Computed values

InRh2Ru (Fm-3m)
functional: HSE06
net magnetic moment μ: 1.23 μ_B/atom